Task: estimate the r2SCAN with HSE06 band edges result for La on Si's site in Si2ON2 (Cmc21) (remark: further charges may be stable).
Answer: unpaired electrons (charge 0) 1 and unpaired electrons (charge -1) 0.00

Q: What does r2SCAN give for the N-N pair (NSe–NSe) in zinc monoselenide (remark: the host may rearrange around N_Se–N_Se(+2))?
A: The transition level above valence band (+3/+2) is 0.07 eV and the transition level above valence band (+2/-2) is 0.47 eV.